Computed values

MnNbTe4 [P2/m] by r2SCAN+rVV10 => Mn-site V$_{zz}$ 2.63 ×10²¹ V/m², Mn quadrupolar asymmetry parameter η$_Q$ 0.17, Mn quadrupolar coupling magnitude 21.0 MHz, Mn NQR frequency ν$_{NQR}$ (highest line) 6.25 MHz, Nb-site V$_{zz}$ 6.08 ×10²¹ V/m², Nb quadrupolar asymmetry parameter η$_Q$ 0.40
MnRu$_4$Ga$_3$ [I4/mmm] by r2SCAN meta-GGA => Mn-site V$_{zz}$ -0.16 ×10²¹ V/m², Mn quadrupolar asymmetry parameter η$_Q$ 0.95, Mn quadrupolar coupling magnitude 1.31 MHz, Mn NQR frequency ν$_{NQR}$ (highest line) 0.348 MHz, Ru-site V$_{zz}$ 1.63 ×10²¹ V/m², Ru quadrupolar asymmetry parameter η$_Q$ 0.34
Mg2Ga2Se2S3 [P-3m1] by r2SCAN+rVV10 => Mg-site V$_{zz}$ 0.132 ×10²¹ V/m², Mg quadrupolar asymmetry parameter η$_Q$ 0.00, Mg quadrupolar coupling magnitude 0.635 MHz, Mg NQR frequency ν$_{NQR}$ (highest line) 0.191 MHz, Ga-site V$_{zz}$ -7.43 ×10²¹ V/m², Ga quadrupolar asymmetry parameter η$_Q$ 0.00
YCu$_4$P$_3$ [P4/nmm] by r2SCAN meta-GGA => Y-site V$_{zz}$ -1.16 ×10²¹ V/m², Y quadrupolar asymmetry parameter η$_Q$ 0.00, Cu-site V$_{zz}$ -1.04 ×10²¹ V/m², Cu quadrupolar asymmetry parameter η$_Q$ 0.83, Cu quadrupolar coupling magnitude 5.55 MHz, Cu NQR frequency ν$_{NQR}$ (highest line) 3.07 MHz